compound  symmetry  case  observed  method  remark  result
Ba2Ca2BiSbO  I4mm  -  -  r²SCAN+rVV10  -  one-dimensional rms displacement of Ba atoms at 0 K 0.040 Å; one-dimensional rms displacement of Ca atoms at 0 K 0.052 Å; one-dimensional rms displacement of Bi atoms at 0 K 0.035 Å; one-dimensional rms displacement of Sb atoms at 0 K 0.039 Å; one-dimensional rms displacement of O atoms at 0 K 0.067 Å
YCo2P2  P-3m1  -  -  r2SCAN meta-GGA  -  first-neighbor distance r(Co–P) 2.17 Å; first-neighbor distance r(Y–P) 2.83 Å
orthorhombic potassium trisulfide (K2S3)  Cmc21  -  -  r2SCAN meta-GGA  -  modulus of rigidity (G) 11 GPa; Young's modulus of elasticity 27 GPa
monoclinic InCdAgS3  Cm  -  -  HSE06 hybrid DFT  -  optical dielectric constant 5.68; refr. index 2.38; Δn 0.017; normal-incidence reflectivity from ε∞ 0.167; electronic part of the polarisability (αel) 21.4 Å³ per formula unit
MgAg(110)/Na3P(10-11) stack  -  -  -  r²SCAN+rVV10 with HSE06 band edges  this method failed a lab check: a barrier's change between two metals on one substrate  n-type Schottky barrier -0.06 eV; p-type Schottky barrier 1.22 eV
MnGa(101) on top of Na2S(111)  -  -  -  r²SCAN+rVV10  this method failed a lab check: work of separation  interfacial work of separation 0.592 J m-2
cubic Ni4HfMg  F-43m  neutral Hf on the Mg site (Hf_Mg), 24-atom supercell  -  HISS  -  density of states within about 0.4 eV of the Fermi energy 0.475 states/eV per atom
orthorhombic phosphorus pentoxide (P2O5)  Fdd2  O-site Cl (Cl_O), 16b position, fractional coordinates 0.08, 0.31, 0.02, optimal growth conditions for forming the defect  -  r²SCAN with HSE06 band edges  further charges may be stable  ΔEf(q = +1) with the Fermi energy at the VBM -2.61 eV; ΔEf(q = 0) with the Fermi energy at the VBM 2.09 eV; ΔEf(q = -1) with the Fermi energy at the VBM 6.63 eV
cotunnite HfO2  Pnma  -2.4% biaxial strain in the (001) plane  unstrained HfO2 (phase not stated): smallest direct gap = 5.9 eV  evGW0@r²SCAN  -  calculated lowest direct band-gap energy E_dir 4.919 eV
triclinic MnAgAs2O7  P1  -  -  HSE06 hybrid DFT  -  calculated band gap Eg 1.91 eV
tetragonal Ni2HfSi2  I4/mmm  P = 20 GPa  -  r2SCAN meta-GGA  -  minimum optical phonon frequency ω_min at the Γ point (imaginary modes negative) 170.0 cm-1
Y5Ag  C2/m  -  -  r2SCAN meta-GGA  -  mean Bader charge on silver atoms -2.02 e
monoclinic AuCuTlRbI4  C2  under uniaxial strain of +1% in the [100] direction  -  r2SCAN meta-GGA  -  mean atomic volume 40.1 Å³/atom
orthorhombic AgPd  Pmmn  -  -  HSE06 hybrid DFT  -  density of states within about 0.2 eV of the Fermi energy 0.246 states/eV per atom; mean Fermi speed 8.896 10⁵ m/s; GH 44.65 GPa; Young's modulus (Voigt–Reuss–Hill average) 119.6 GPa; ν (Hill average) 0.339; polycrystalline longitudinal elastic wave velocity vl 4.087 km s⁻¹
trigonal Al2CrZr3C2  P3m1  Cr-site Fe (Fe_Cr), 1 in every 4 substituted  -  HSE06 hybrid DFT  -  density of states within about 0.4 eV of the Fermi energy 0.286 states/eV per atom; spin polarization around the Fermi energy 6.57 %; total magnetic moment per cell 10.15 μB; largest on-site spin moment 3.324 μB
triclinic ordered Hf0.875Zr0.125O2  P-1  Zr-site Al (Al_Zr), in the growth environment that most promotes this defect  -  r²SCAN with HSE06 band edges  -  ΔEf(q = +1) with the Fermi energy at the VBM 2.12 eV; ΔEf(q = 0) with the Fermi energy at the VBM 2.63 eV; ΔEf(q = -1) with the Fermi energy at the VBM 3.77 eV